Compound, Symmetry, Method, Cell volume (Z = 1) [Å³]
Ta₂MoO₆, "P3̄1m, no. 162", r²SCAN+U+rVV10, 106.2